According to DFT-HSE06, trigonal ordered Ga0.25In0.75As (P-3m1) (+4.5% shear strain between [1-100] and [0001]) has an energy relative to the unstrained cell of 2.650 meV/atom and a shear stress of 0.814 GPa.

At the rev-vdW-DF2 level, rhombohedral Te3As4 (R-3m) (-1.5% uniaxial strain along [0001]) shows an energy relative to the unstrained cell of 0.765 meV/atom and a uniaxial stress, positive in tension of -0.592 GPa.

According to SCAN+rVV10, wurtzite SiC (-1.2% uniaxial strain along [1-100]) has an energy relative to the unstrained cell of 2.420 meV/atom and a uniaxial stress, positive in tension of -6.226 GPa.

At the DFT-r2SCAN level, orthorhombic AlGaB2P4 (Amm2) (-3% biaxial strain in the (001) plane, other dimensions held) shows an energy relative to the unstrained cell of 25.28 meV/atom and a mean in-plane stress, positive in tension of -9.124 GPa.

According to DFT-PBEsol, V7Rh (I4/mmm) (-3% biaxial strain in the (001) plane, other dimensions held) has an energy relative to the unstrained cell of 39.28 meV/atom and a mean in-plane stress, positive in tension of -17.53 GPa.

At the DFT-PBEsol level, rhombohedral ZnYPO (R-3m) (+4.5% shear strain between [1-100] and [11-20]) shows an energy relative to the unstrained cell of 6.233 meV/atom and a shear stress of 2.765 GPa.

At the DFT-PBEsol level, tetragonal Al2Ga2InP5 (I-4m2) (-4.5% biaxial strain in the (001) plane) shows an energy relative to the unstrained cell of 36.52 meV/atom and a mean in-plane stress, positive in tension of -6.385 GPa.

At the DFT-r2SCAN level, tetragonal Al2InP2As (I-4m2) (-1.5% biaxial strain in the (110) plane) shows an energy relative to the unstrained cell of 3.892 meV/atom and a mean in-plane stress, positive in tension of -1.835 GPa.